Calculated properties

LiCuIn2Te4 (space group I-4) by r2SCAN → lattice thermal conductivity along a at 300 K by the Boltzmann equation in r2SCAN 5.82 W/(m K), lattice thermal conductivity along b at 300 K by the Boltzmann equation in r2SCAN 5.82 W/(m K), lattice thermal conductivity along c at 300 K by the Boltzmann equation in r2SCAN 6.04 W/(m K), free path beyond which half of the heat is carried at 300 K by the Boltzmann equation in r2SCAN 164.4 nm, mean lattice thermal conductivity with one isotope of each element at 300 K by the Boltzmann equation in r2SCAN 5.97 W/(m K), share of the heat-carrying phonons' scattering that is by four-phonon collisions at 300 K by the Boltzmann equation in r2SCAN 19.3 %
olivine-type cadmium orthogermanate by r2SCAN → lattice thermal conductivity along a at 300 K by the Boltzmann equation in r2SCAN 2.44 W/(m K), lattice thermal conductivity along b at 300 K by the Boltzmann equation in r2SCAN 4.10 W/(m K), lattice thermal conductivity along c at 300 K by the Boltzmann equation in r2SCAN 4.82 W/(m K), free path beyond which half of the heat is carried at 300 K by the Boltzmann equation in r2SCAN 48.8 nm, mean lattice thermal conductivity with one isotope of each element at 300 K by the Boltzmann equation in r2SCAN 3.85 W/(m K), share of the heat-carrying phonons' scattering that is by four-phonon collisions at 300 K by the Boltzmann equation in r2SCAN 8.1 %